formula  symmetry  method  result
GaPN2O  Cm, no. 8  GGA-PBEsol  volume of the unit cell 236.8 Å³; number of formula units Z 4; volume per atom 11.84 Å³
MoPt2Si3  Pmc2_1, no. 26  MS0  volume of the unit cell (Z = 2) 173.9 Å³
CdScAlSe3Te  P1, no. 1  GGA-PBEsol  volume of the unit cell 198.0 Å³; number of formula units Z 1; volume per atom 28.29 Å³
Ga2SnTe  I-42d, no. 122  r²SCAN+rVV10  volume of the unit cell (16 atoms) 471.5 Å³
GaP  R-3m  PET-OMat-S+D3(BJ) (machine-learned potential)  volume of the unit cell (hexagonal axes) 243.9 Å³; number of atoms in the cell 12
Y2HfNiCu2Al3  Amm2, no. 38  vdW-DF3-opt2  volume of the unit cell (Z = 2) 315.4 Å³; volume per atom 17.52 Å³
BiCuF8  C2/m, no. 12  HSE06+D3  volume of the unit cell 274.0 Å³; number of formula units Z 2
ScVF6  Fm-3m, no. 225  PET-OMat-S (machine-learned potential)  volume of the unit cell (Z = 4) 513.8 Å³
TaNb2Pd6Al3  Cmmm, no. 65  GGA-PBEsol  volume of the unit cell 356.4 Å³; number of atoms in the cell 24
Sc6AlGa3N10  Amm2  GGA-PBE  volume of the unit cell 432.1 Å³; number of atoms in the cell 40
rock-salt BaO  Fm-3m  GGA-PBEsol  volume of the unit cell 165.4 Å³; number of formula units Z 4; volume per atom 20.68 Å³
ordered Sn2HgS1.5Te1.5  Pm, no. 6  HSE06 hybrid DFT  volume of the unit cell (12 atoms) 357.5 Å³; volume per atom 29.79 Å³
VInF3  Pm-3m  HSE06 hybrid DFT  volume of the unit cell (Z = 1) 74.48 Å³; volume per atom 14.90 Å³
Sr4Fe2O6(CO3)  Fmm2  r²SCAN+U  volume of the unit cell (64 atoms) 862.1 Å³
ReHg8As7P8  P1, no. 1  r²SCAN+rVV10  volume of the unit cell (24 atoms) 565.9 Å³
B3O4Cl  P21  r²SCAN+rVV10  volume of the unit cell (16 atoms) 227.0 Å³
Ga3AlAsP3  Pmm2  vdW-DF3-opt2  volume of the unit cell 169.0 Å³; number of atoms in the cell 8
Nb2AuC  R3m, no. 160  GGA-PBEsol  volume of the unit cell (hexagonal axes) 175.3 Å³; number of formula units Z 3
TaOI3  P63/mcm  r²SCAN+rVV10  volume of the unit cell 374.9 Å³; number of formula units Z 2
HfZr5N6  C2/m, no. 12  PET-MAD-S 1.6 (machine-learned potential)  volume of the unit cell 289.9 Å³; number of atoms in the cell 24
CaSrZr2O6  Amm2, no. 38  rigid-ion Morse (force field)  volume of the unit cell 285.1 Å³; number of formula units Z 2
MgZr3  Pmmn, no. 59  r2SCAN meta-GGA  volume of the unit cell 181.8 Å³; number of formula units Z 2
YbMgGa  Pnma, no. 62  r2SCAN meta-GGA  volume of the unit cell (12 atoms) 277.1 Å³
TaVN2  Pmm2, no. 25  HISS+SOC  volume of the unit cell (Z = 1) 37.88 Å³